r²SCAN run on Yb2SiO4(CO3) [P-1] finished: largest spin moment within a sphere = 0.95 μB
GGA-PBEsol run on orthorhombic Ag1 Ga1 Ru1 [Pmmm] finished: lowest optical phonon at the zone centre (negative if imaginary) = 46.13 cm⁻¹
r2SCAN+rVV10 run on CsICl2 [R-3m] finished: distance to the next valence band = 0.21 eV
r²SCAN run on orthorhombic Ac1 Pb3 [Cmcm], (150) slab finished: surface energy = 0.6 J/m²
r2SCAN with HSE06 band edges run on rhombohedral Mo1 O6 Te1 [R-3], terbium-for-molybdenum substitution (Tb(Mo)) finished: emission width at 300 K (electron capture at charge -2) = 0.43 eV
r2SCAN+U run on cubic Ag1 Ce1 Cl6 Fr2 [Fm-3m] finished: magnetisation = 0.035 T
optPBE-vdW run on HfTa2Te6 [C2/m], sheet, 2 layers finished: cleavage energy = 0.4 J/m²
r2SCAN+rVV10 run on monoclinic K1 P1 Se5 Ti1 [C2/m] finished: elastic constant (C44) = 6.3 GPa, elastic constant (C55) = 6.9 GPa, elastic constant (C66) = 3.8 GPa, elastic constant (C15) = 1.9 GPa, elastic constant (C25) = -0.6 GPa, elastic constant (C35) = -1.8 GPa
r²SCAN run on triclinic Ag1 Al1 Ga6 [P-1] finished: plasma frequency = 6.62 eV, rms Fermi velocity = 9.69 ×10⁵ m/s, resistivity times mean free path = 11.7 ×10⁻¹⁶ Ω m², lowest plasma frequency = 5.65 eV, highest plasma frequency = 7.15 eV, resistivity times mean free path along best axis = 10.4 ×10⁻¹⁶ Ω m²
r2SCAN+rVV10 run on tetragonal Ba5 Pd1 Se4 [I4/mmm] finished: gap slope with pressure = -59.6 meV/GPa, calculated gap slope with log volume = 2.32 eV, calculated least direct gap slope with log volume = 2.32 eV, hydrostatic bulk modulus = 38.9 GPa
r²SCAN run on tetragonal Lu1 N4 Pa3 [P4/nmm] finished: volume = 15 Å³ per atom
r2SCAN and r2SCAN+rVV10 run on hexagonal ordered W0.75Mo0.25Se0.5S1.5 [P-6m2] finished: largest Pockels coefficient = 0.17 pm/V, largest n3r = 8.92 pm/V, largest n3r over the permittivity along the field = 0.64 pm/V
r²SCAN run on filled skutterudite LaFe4P12 finished: reflectance (450 nm) = 48 %, reflectance (550 nm) = 47 %, reflectance (633 nm) = 48 %, reflectance (650 nm) = 47 %
r²SCAN run on monoclinic Ag5 Br1 Cl5 [C2/m] finished: plasma frequency = 1.98 eV, rms Fermi velocity = 3.13 ×10⁵ m/s, resistivity times mean free path = 40.6 ×10⁻¹⁶ Ω m², lowest plasma frequency = 0.28 eV, highest plasma frequency = 3.14 eV, resistivity times mean free path along best axis = 16.3 ×10⁻¹⁶ Ω m²
r2SCAN+U+rVV10 run on perovskite ScCrO3 finished: volume = 10 Å³ per atom
r2SCAN+rVV10 run on monoclinic Mn1 Se4 V1 [C2/m] finished: elastic constant (C44) = 26.8 GPa, elastic constant (C55) = 19.2 GPa, elastic constant (C66) = 25.7 GPa, elastic constant (C15) = -7.2 GPa, elastic constant (C25) = -6.0 GPa, elastic constant (C35) = -20.0 GPa
r2SCAN+rVV10 run on monoclinic As3 Ba2 Zn2 [C2/m] finished: electron mass (along b) = 0.23 m_e, electron mass (at 6° from the normal to the ab plane) = 0.51 m_e, electron mass (at 6° from a) = 1.3 m_e
r²SCAN run on YMg2Sn2 [Cmcm], 119Sn Mössbauer spectrum finished: mean isomer shift against CaSnO3 or SnO2 = 2.15 mm/s
r²SCAN run on orthorhombic Cu1 Rh1 Ta1 [Ama2] finished: unscreened plasma energy of free electrons = 2.72 eV, least unscreened plasma energy over polarisations = 2.43 eV, lowest plasmon = 12.43 eV, sunlight absorbed by an opaque piece = 48 %, daylight through a 10 nm film = 21 %, width of hyperbolic range = 0.00 eV
r²SCAN run on rhombohedral O6 Sc1 Y3 [R-3], (11-23) slab finished: surface energy = 1.4 J/m²
r²SCAN run on monoclinic Al1 As1 Ga2 Te3 [Cm] finished: bulk modulus = 40 GPa
r²SCAN run on rhombohedral Ag1 Pd2 Pt1 Sc4 [R-3m] finished: shear modulus = 39.8 GPa, Young's modulus = 107 GPa, Poisson ratio = 0.35, density = 7.89 g/cm³, hydrostatic bulk modulus = 118 GPa, universal anisotropy index = 0.04
r²SCAN run on rhombohedral Al1 Au6 Si1 Sr2 [R-3m] (remark: metallic, and in good metals electrons carry most of the heat) finished: bulk over shear modulus = 3.78, longitudinal sound speed = 3.31 km/s, transverse sound speed = 1.46 km/s, mean sound speed = 1.65 km/s, Debye temperature = 174 K, minimum lattice thermal conductivity = 0.43 W/(m K)
HSE06 run on argutite (GeO2), aluminum-hydrogen pair (Al(Ge)–H(i)) finished: net spin moment (charge 0) = 0 μB